| Compound | Symmetry | Method | Result |
|---|---|---|---|
| CsC | Immm | r2SCAN meta-GGA | unit-cell volume (Z = 4) 284.3 Å³; volume per atom 35.54 Å³ |
| NbCo | P6₃/mmc | DFT (PBEsol) | unit-cell volume (Z = 6) 164.1 Å³; volume per atom 13.68 Å³ |
| H₁₄SiC₄N₂F₆ | P1̄ | r2SCAN+rVV10 | unit-cell volume 212.2 Å³; number of formula units Z 1 |
| B2 HfCo | Pm-3m | DFT (PBE) | unit-cell volume (Z = 1) 31.92 Å³ |
| Ga₇Al₄As₁₁ | Imm2 | r2SCAN meta-GGA | unit-cell volume (44 atoms) 1004 Å³; volume per atom 22.81 Å³ |
| Ag3PS4 | I-42m | DFT (PBE) | unit-cell volume 355.3 Å³; number of atoms in the cell 16; volume per atom 22.21 Å³ |
| HfZrTi₆Ge₄ | Amm2 | HSE06 hybrid DFT | unit-cell volume 407.5 Å³; number of atoms in the cell 24 |
| TaMo | Cmmm | DFT (PBE) | unit-cell volume 67.57 Å³; number of formula units Z 2 |